First-principles data

defect chalcopyrite mercury selenogallate, on the r2SCAN+rVV10 structure by G0W0 and the Wannier-Mott model, for the lowest exciton, which may be dark or indirect (remark: with the binding by the Wannier–Mott model) -> calculated optical band gap energy 2.11 eV [measured: band gap = 1.95 eV (single crystal, photoelectric measurements)]